Simulation summary

## clinopyroxene CaMgGe2O6, oxygen vacancy (V_O), 8f site at (0.14, 0.26, 0.66), most favorable growth conditions for the defect
r2SCAN with HSE06 band edges results
remark: further charges may be stable
formation energy (EF = Eg/2): 0.63 eV

## V9Nb2 [C2/m], under 12 GPa
vdW-DF3-opt2 results
density of states within about 0.4 eV of the Fermi energy: 1.511 states/eV per atom

## Cd4Hg2S3TeSe2 [Cm]
Stillinger-Weber (force field) results
remark: without LO-TO splitting
highest-frequency Γ mode without LO–TO splitting: 350 cm-1

## interface between Ir(001) and GeO2(110) (rutile type)
r2SCAN+rVV10 with HSE06 band edges results
Schottky barrier Φn: 1.07 eV

## Fd-3m Si(110) on I-42d CuGaS2(110)
r2SCAN+rVV10 with HSE06 band edges results
VBO (Si − CuGaS2): 0.891 eV
CBO (Si − CuGaS2): -0.177 eV

## CaScSe2 [P4/nmm]
DFT-r2SCAN results
bulk modulus B0: 66 GPa

## Fe2CoNi9 [P4/mmm]
SCAN+rVV10 results
remark: doubtful: it includes the strain energy of another functional's geometry
E_f: -0.11 eV per atom

## Li5In4 [P-3m1]
DFT-r2SCAN results
electronic density of states at the Fermi level N(EF): 0.15 per eV per atom

## Zr3Ir2AuZn3 [P-62m]
DFT-r2SCAN results
bulk resistivity times mean free path along the axis where the product is largest: 25.3 ×10⁻¹⁶ Ω m²

## TiTaC2 [P4/mmm]
DFT-r2SCAN results
lightness in the CIE L*a*b* color space: 64
a*: 2
b* (CIELAB color): -6
C*ab: 6

## UNiP2 [P4/nmm]
DFT (LDA) results
magnetization M: 0.23 μ_B/atom

## HfTiGe2O8 [Cmm2]
DFT-PBEsol results
volume per atom: 10.4 Å3/atom

## Cc Cu2SiSe3(010) on Fm-3m PbSe(110)
r2SCAN+rVV10 results
ideal work of separation: 0.55 J/m^2
shortest nearest-neighbour distance across the interface: 2.31 angstrom
interface dipole (ID): 1.09 eV

## Ba2Mg2CuAg [Imma]
DFT-PBEsol results
density of states within about 0.4 eV of the Fermi energy: 0.755 states/eV per atom
polycrystalline shear modulus in the Voigt-Reuss-Hill approximation: 9.35 GPa
VRH Young's modulus: 24.54 GPa
maximum zone-centre vibrational frequency of the computational cell: 235.8 cm-1
mixing enthalpy with respect to P4/nmm BaMgCu and P4/nmm BaMgAg: 4.569 meV/atom
polycrystalline Poisson's ratio ν (Hill average): 0.313

## K3RaBr4 [P6_3/mmc]
r2SCAN+rVV10 results
Ra 6d projected DOS at the Fermi level (states/eV per Ra atom): 0.33
Br 4p projected DOS at the Fermi level (states/eV per Br atom): 0.006

## Sr2RhIrO8 [P-1]
DFT-r2SCAN results
volume per atom: 14.5 Å3/atom